Computed values

When SrZnOSe in Cmc2_1 is calculated with r²SCAN, the shear modulus is 29.6 GPa, the Young's modulus is 76.6 GPa, the Poisson ratio is 0.29, the density is 4.90 g/cm³, the hydrostatic bulk modulus is 61.4 GPa and the universal anisotropy index is 0.90.

When Mg2Au4Al3 in Cmce is calculated with r²SCAN, the field gradient Vzz (Mg) is -1.33 ×10²¹ V/m², the field gradient's asymmetry (Mg) is 0.62, the quadrupole coupling size (Mg) is 6.42 MHz and the highest NQR line (Mg) is 1.81 MHz.

When LaRu2GeP in I4mm is calculated with MS-PBEl, the formation energy is -0.90 eV per atom.

When Rb5CuBiSb in R3m is calculated with r²SCAN (remark: doubtful), the hole mass (harmonic mean over directions) is 1.260 m_e.